DFT results

We ran r2SCAN on zeta′-Au5Sn ((0001)-plane biaxial strain: +1.5%) and found that its average in-plane stress (σxx + σyy)/2 (tensile > 0) is 1.925 GPa.